Computed values

1. Cl2HgMn (space group C2/m), +2.4% biaxial strain parallel to (010): SevenNet-0 (machine-learned potential) (remark: doubtful: it relaxed to a cell whose proportions differ from the given one's by over 8%) volume 32.2 Å^3/atom
2. ordered InSe0.5S0.5 (space group P-6m2), +2% biaxial strain parallel to (0001): DFT-LDA volume 26.9 Å^3/atom
3. Ni5Sn3 (space group Cmmm): r²SCAN volume 14.1 Å^3/atom
4. ordered GeSe0.5Te0.5 (space group Cm): DFT-LDA volume 23.5 Å^3/atom
5. O5Pb2Ti2 (space group P4/mmm): SevenNet-l3i5 (machine-learned potential) volume 14.5 Å^3/atom
6. N2TaW (space group P63/mmc): r²SCAN volume 10.4 Å^3/atom
7. K2YO6I (space group Fm-3m): r²SCAN volume 13.9 Å^3/atom
8. In2Te5V2 (space group P-3m1): r²SCAN+rVV10 volume 30.5 Å^3/atom